Calculated properties

With r²SCAN, we obtain for Hf4Co7Si6 [Im-3m] a L* value of 77, an a* coordinate in CIELAB color space of 6, a b* coordinate in CIELAB colour space of 1 and a chroma C* of 6.
With r2SCAN+rVV10, we obtain for In2SnSbTe4 [P2/m] a L* value of 86, an a* coordinate in CIELAB color space of 2, a b* coordinate in CIELAB colour space of 1 and a chroma C* of 2.
Calculations on tetragonal Ag4Au5Sn [P4/mmm, tetragonal] with r²SCAN yield a L* value of 89, an a* coordinate in CIELAB color space of 1, a b* coordinate in CIELAB colour space of 8 and a chroma C* of 8.
Calculations on Pd5Sb [C2/m] with r²SCAN yield a L* value of 81, an a* coordinate in CIELAB color space of 1, a b* coordinate in CIELAB colour space of 6 and a chroma C* of 6.
Calculations on orthorhombic LaAuSn2 [Immm, orthorhombic] with r²SCAN yield a L* value of 78, an a* coordinate in CIELAB color space of 1, a b* coordinate in CIELAB colour space of -2 and a chroma C* of 2.
Calculations on Mg3RhIr2Ga3 [P-62m] with r²SCAN yield a L* value of 77, an a* coordinate in CIELAB color space of 2, a b* coordinate in CIELAB colour space of 1 and a chroma C* of 2.